Formula  Space group  Method  Result
Al<sub>2</sub>SbP  P-4m2  DFT-PBE  cell volume 100.8 Å³; number of formula units Z 1
Li<sub>4</sub>IrO<sub>4</sub>  I4/m  DFT-r2SCAN  volume of the unit cell (Z = 2) 187.4 Å³